DFT results

Crystal  Space group  Case  Functional  Result
RhSbS3  Pnma  at 600 K  r²SCAN  median speed of heat-carrying phonons along the lowest-κ direction 1.5 km s⁻¹; median lifetime of the phonons responsible for heat conduction along the hardest heat-flow direction 12 ps
1T-zirconium disulfide  -  T = 300 K  r2SCAN+rVV10  median speed of heat-carrying phonons along the lowest-κ direction 1.8 km s⁻¹; median lifetime of the phonons responsible for heat conduction along the hardest heat-flow direction 62 ps
PaOBr3  C2/m  at 300 K  r2SCAN+rVV10  median speed of heat-carrying phonons along the highest-κ direction 2.3 km s⁻¹; κ-weighted median phonon lifetime for transport along the most conductive direction 1.6 ps
SnGeTe3  P-31m  at 300 K  r2SCAN+rVV10  median speed of heat-carrying phonons along the highest-κ direction 1.1 km s⁻¹; κ-weighted median phonon lifetime for transport along the most conductive direction 16 ps
B11 TiAg  P4/nmm  T = 300 K  r²SCAN  median speed of heat-carrying phonons along the lowest-κ direction 1.9 km s⁻¹; median lifetime of the phonons responsible for heat conduction along the hardest heat-flow direction 8.9 ps
Mn2Pd3O8  C2/m  T = 300 K  r2SCAN+U  median speed of heat-carrying phonons along the highest-κ direction 2.7 km s⁻¹; κ-weighted median phonon lifetime for transport along the most conductive direction 23 ps
Mg2TaN3  C2/c  T = 300 K  r²SCAN  median speed of heat-carrying phonons along the highest-κ direction 3.2 km s⁻¹; κ-weighted median phonon lifetime for transport along the most conductive direction 44 ps
CaSn2O3  Pnma  at 300 K  r2SCAN+rVV10  median speed of heat-carrying phonons along the highest-κ direction 1.8 km s⁻¹; κ-weighted median phonon lifetime for transport along the most conductive direction 19 ps